Q: What does r2SCAN give for Al₅Ti₃ [Cmmm, No. 65]?
A: The interband contribution to ε2 at 0.5 eV is 71, the interband contribution to ε2 at 0.75 eV is 49, the interband contribution to ε2 at 1 eV is 37, the interband contribution to ε2 at 1.25 eV is 30, the interband contribution to ε2 at 1.5 eV is 24 and the interband contribution to ε2 at 2 eV is 19.

Task: estimate the r2SCAN result for 9R-barium metasilicate.
Answer: electronic contribution to the dielectric constant 3.66, ionic dielectric constant 20.1, optical refractive index 1.91, Δn 0.021, normal-incidence reflectance below the band gap 0.098 and electronic dipole polarizability 6.65 Å³ per formula unit
As measured, BaSiO3 (P212121) has a refractive index of 1.67.

Q: What does rVV10 give for mullite-type PbAlO₄B?
A: The compression modulus is 86 GPa.

Task: estimate the PBEsol result for a (001) slab of AgLaCaTe₃ [P2₁/m, No. 11] (9.5 Å thin film).
Answer: average nearest-neighbour interatomic distance 2.970 Å, slab thickness between the outermost nuclei 7.134 Å and minimum interatomic distance 2.772 Å